With RPBE, we obtain for the Y$_{2}$O$_{3}$ (01-12) surface (space group R-3c, no. 167) a hydrogen adsorption energy calculated with the RPBE functional of 1.05 eV.
Calculations on the V$_{2}$Ga$_{5}$ (210) surface (space group P4/mbm, no. 127) with RPBE yield a hydrogen adsorption energy calculated with the RPBE functional of -0.52 eV.
Calculations on the Zn$_{2}$FeCr$_{3}$O$_{8}$ (0001) surface (space group R-3m, no. 166) with RPBE yield a hydrogen adsorption energy calculated with the RPBE functional of -0.22 eV.
Calculations on the NiIrGe$_{2}$ (001) surface (space group Pmn2$_{1}$, no. 31) with RPBE yield a hydrogen adsorption energy calculated with the RPBE functional of -0.26 eV.
Calculations on the Ti$_{2}$BN (010) surface (space group Cmcm, no. 63) (slab: large) with RPBE yield a hydrogen adsorption energy calculated with the RPBE functional of 0.60 eV.
With RPBE, we obtain for the Zr$_{2}$W$_{7}$Cu$_{3}$ (001) surface (space group P4/mmm, no. 123) (slab: large) a hydrogen adsorption energy calculated with the RPBE functional of -0.35 eV, a nitrogen adsorption energy calculated with the RPBE functional of -0.86 eV and a DFT-RPBE ΔΔE_ads(H − N) of 0.51 eV.
With RPBE, we obtain for the Cu$_{2}$CdGeSe$_{3}$S (010) surface (space group Cm, no. 8) (remark: relaxed again to a volume 9% larger than its try's) a hydrogen adsorption energy calculated with the RPBE functional of 0.57 eV.